Crystal; Functional; Remark; Result
fluorite-type NiSi₂(110) on a cubic LaAlO₃(110) substrate; r²SCAN+rVV10 with HSE06 band edges; this method failed a lab check: a barrier's change between two metals on one substrate; "electron Schottky barrier 1.28 eV; hole Schottky barrier 3.59 eV"
Heusler Co₂FeGa(110) on an orthorhombic Sc₂Te₃(001) substrate; r²SCAN+rVV10 with HSE06 band edges; this method failed a lab check: a barrier's change between two metals on one substrate; "electron Schottky barrier 0.10 eV; hole Schottky barrier 0.22 eV"
ML GeSe supported on Bi(011̄2); r²SCAN+rVV10 with HSE06 band edges; this method failed a lab check: a barrier's change between two contacts, against spectra; "electron Schottky barrier 1.02 eV; hole Schottky barrier 0.85 eV"
Pm-3m HoRh(100) on Pmn21 AgCd2GaS4(100); r²SCAN+rVV10 with HSE06 band edges; "this method failed a lab check: a barrier's change between two metals on one substrate; 4f levels left out"; "electron Schottky barrier 0.332 eV; hole Schottky barrier 1.89 eV"
β-Ga₂O₃(100) contacted by TaNi₂Ga; r²SCAN with HSE06 band edges; this method failed its lab check; "electron Schottky barrier 0.46 eV; hole Schottky barrier 3.72 eV"
SiGe(001) contacted by GdSi; r²SCAN with HSE06 band edges; 4f levels left out; "electron Schottky barrier 0.483 eV; hole Schottky barrier 0.552 eV"
NiGa on Ge(001); r²SCAN with HSE06 band edges; this method failed a lab check: a barrier's change between two nitrides or other such compounds on Si or Ge; "electron Schottky barrier 0.604 eV; hole Schottky barrier 0.0485 eV"
Cu(001)/orthorhombic perovskite-structured NaTaO₃(120) interface; r²SCAN+rVV10 with HSE06 band edges; -; electron Schottky barrier 0.305 eV